HfNbTa2Ge2 (Cmcm) / r²SCAN / mean Nb–neighbor distance (5 nearest neighbors) 2.752 angstrom